Simulation summary

MACE-MPA-0 (machine-learned potential) run on CaAl2HfO6 in Imm2 finished: cell volume (20 atoms) = 204.4 Å³
r2SCAN run on Ta6Co6Al in R-3m finished: cell volume (hexagonal axes) = 534.3 Å³, number of atoms in the cell = 39
r2SCAN+D4 run on TaSeS2 in P2_1/m, #11 finished: cell volume (8 atoms) = 154.4 Å³
PBE run on Sn4GeC3 in P-43m, #215 finished: cell volume = 156.0 Å³, number of atoms in the cell = 8
r2SCAN run on CdZn2STeSe in I2_12_12_1, #24 finished: cell volume = 548.5 Å³, number of atoms in the cell = 24
r2SCAN+U run on Co2F7 in P-1, #2 finished: cell volume = 213.1 Å³, number of atoms in the cell = 18, volume per atom = 11.84 Å³
PET-OMat-S (machine-learned potential) run on Cd2TeSe in R3m, #160 finished: cell volume (hexagonal axes) = 396.8 Å³, number of formula units Z = 3
PET-MAD-S 1.6 (machine-learned potential) run on ZrCuAl in Imma, #74 finished: cell volume = 192.9 Å³, number of formula units Z = 4, volume per atom = 16.07 Å³
r2SCAN run on PbSiO4 in I41/amd finished: cell volume (Z = 4) = 278.6 Å³
r2SCAN+D3(BJ) run on AgH4WNSe4 in I-4, #82 finished: cell volume = 400.4 Å³, number of formula units Z = 2, volume per atom = 18.20 Å³
r2SCAN run on Rb2NaNbOF5 in I4mm, #107 finished: cell volume (Z = 2) = 321.6 Å³
SevenNet-0 (machine-learned potential) run on KY2MnO5 in Immm, #71 finished: cell volume = 250.6 Å³, number of atoms in the cell = 18